Calculated properties

| Compound | Symmetry | Functional | Result |
|---|---|---|---|
| SrZnOTe | P63mc | DFT-HSE06 | computed direct band gap 2.89 eV |
| aluminum zirconium bromide (AlZrBr$_7$) | Pc | r2SCAN+rVV10 | Zr quadrupolar coupling constant C$_Q$ (absolute value) 21.3 MHz; position of the highest-frequency peak in the zirconium NQR spectrum 6.09 MHz |